{"formula": "Ra3SnSi3Se", "sg": "C2/m", "xc": "r2SCAN+rVV10", "net moment [μB/formula unit]": 0.00}
{"formula": "Ruddlesden–Popper Ba3Zr2O7", "xc": "r2SCAN+rVV10", "net moment [μB/formula unit]": 0.00}